Calculated properties

DFT (r2SCAN) run on ScTiCu4Al2 (P4/mmm) finished: electronic density of states at the Fermi level N(EF) = 0.25 per eV per atom